Within r2SCAN meta-GGA, pyrite-type palladium pernitride is found to have a mean on-site force constant Φii of Pd of 162 N/m and a mean on-site force constant Φii of N of 398 N/m.
Mn2AlCr3S8 (R-3m) was studied in r2SCAN meta-GGA, where its heat of formation equals -1.14 eV atom⁻¹.
The point defect Cl_N in monoclinic CClLaN2 (#11) (Wyck. 2e, frac. coords [0.12, 0.25, 0.88]) was studied in DD-RSH-CAM, where its ε(0/2−) − Ev equals 4.45 eV, its Ec − ε(0/2−) equals 1.11 eV, its ε(2−/4−) − Ev equals 4.79 eV and its Ec − ε(2−/4−) equals 0.77 eV.
Within HSE06+D3, monoclinic S7SeSn2Zr2 (#6) is found to have an effective mass of electrons of 0.43 mₑ.
Within HSE06 hybrid DFT, tetragonal H2RbS2Tl (#87) is found to have a computed Eg of 2.79 eV.
Within r2SCAN meta-GGA, monoclinic Au7Ca2Zn2 (#12) is found to have an unscreened Drude plasma energy of 5.02 eV, a minimum unscreened ħω_p over polarizations of 3.42 eV, a plasmonic FOM (−Re ε/Im ε) at 633 nm of 1.3, an opaque-surface solar absorptance α_sol of 27 %, a visible transmittance T_vis at a film thickness of 10 nm of 39 % and a spectral extent of optical hyperbolicity of 0.00 eV.
Within r²SCAN+rVV10, monoclinic Nb2P2Rb2S11 (#11) is found to have an electron effective mass along b of 2.1 mₑ, an electron effective mass at 7° from the a axis of 2.7 mₑ and an electron effective mass at 7° from c* of 14 mₑ.
rhombohedral Br6Li2Nb (#148) was studied in r²SCAN+rVV10 shifted to the HSE06 gap, where its computed offset of the absorption onset above the band gap equals 0.12 eV, its α at 589 nm (direct transitions only) equals 0.00 per μm and its ideal solar cell efficiency η (thickness L = 0.5 μm, direct absorption) equals 17.6 %.
Within r2SCAN meta-GGA, tetragonal NiRuZr4 (#97) (remark: metallic, and in good metals electrons carry most of the heat) is found to have a Pugh's ratio B/G of 5.69, a longitudinal sound velocity vL of 4.42 km/s, a transverse acoustic velocity of 1.67 km/s, a mean sound velocity vm of 1.89 km/s, a θ_Debye of 210 K and an amorphous limit of the lattice thermal conductivity of 0.60 W/mK.
Within r2SCAN meta-GGA, rhombohedral N8Sc3TiZr3 (#166) is found to have a reflectivity (450 nm) of 36 %, a reflectivity (550 nm) of 27 %, a reflectivity (633 nm) of 21 % and a reflectivity (650 nm) of 19 %.
LaAu4In5 (C2/m) was studied in r2SCAN meta-GGA, where its nearest-neighbour bond length d(Au–In) equals 2.69 Å and its nearest-neighbour bond length d(La–Au) equals 3.16 Å.
Within SevenNet-0 (machine-learned potential), Mo3W2Ru (P4/mmm) (remark: without LO-TO splitting) is found to have a top zone-centre optical mode of 192 cm⁻¹.